DFT results

| crystal | symmetry | case | theory | remark | result | experiment |
|---|---|---|---|---|---|---|
| wurtzite AlN | P63mc | defect pair of a B-for-Al substitution and a Be-for-Al substitution | r2SCAN meta-GGA | the host may rearrange around B_Al–Be_Al(+1) | (1+/0) defect level above the top of the valence band -0.17 eV | - |
| KMn2Cr3Te8 | C2/m | - | r2SCAN+rVV10 | - | μ_Mn 4.13 Bohr magnetons | - |
| MgCuIn | F-43m | - | HSE06 hybrid DFT | - | lowest Γ-point phonon frequency excluding acoustic modes (imaginary reported as negative) 146.8 cm^-1 | - |
| Ni2Cu5Zn2 | Cm | - | r2SCAN meta-GGA | - | N(E_F) 0.37 per eV per atom | - |
| Er2Cu9Ti12O36 | P-3 | - | r2SCAN+U | 4f levels left out | calculated electronic band gap 1.91 eV | - |
| BaAl3Si | I4mm | - | DFT (PBEsol) | without LO-TO splitting | highest phonon wavenumber at q = 0 (without LO–TO splitting) 339 cm^-1 | - |
| BiGaAl2S6 | C2/c | - | r2SCAN+rVV10 | - | vibrational free energy at 50 K 43 meV/atom; vibrational free energy at 100 K 39 meV/atom; vibrational free energy at 200 K 23 meV/atom; vibrational free energy at 298 K -3 meV/atom; vibrational free energy at 600 K -122 meV/atom; vibrational free energy at 1000 K -339 meV/atom | - |
| CoP3 | Im-3 | - | r2SCAN meta-GGA | - | K_0 158 GPa | bulk modulus 152 GPa (skutterudite) |
| Ba2AgGeSi2 | Fmmm | - | r2SCAN meta-GGA | - | L* value 71; a* (CIELAB colour) -3; b* value 3; C* value in CIELAB color space 4 | - |
| ZnTaO3F | P-1 | T/K = 300 | r2SCAN meta-GGA | - | median velocity of phonons carrying heat along the best-conducting direction 2.0 km s⁻¹; median relaxation time τ of the heat carriers in the direction of maximum thermal conductivity 5.8 ps | - |
| Tl2PbMnBr6 | R-3 | - | r2SCAN+U+rVV10 | - | manganese 3d occupation number per atom 5.2; band center ε_3d − E_VBM of occupied Mn states -3.33 eV; bromine 4p occupation number per atom 5.5; band center ε_4p − E_VBM of occupied Br states -1.86 eV | - |
| Y2CoRhB2N2 | P-4m2 | - | r2SCAN meta-GGA | - | N(E_F) 0.20 per eV per atom | - |